- RbHg2TiBr8 (P-1): r2SCAN+U+rVV10 unit cell volume (Z = 1) 387.6 Å³, volume per atom 32.30 Å³
- ScAl2GaO6 (R3): SevenNet-l3i5 (machine-learned potential) unit cell volume (hexagonal axes) 295.3 Å³, number of atoms in the cell 30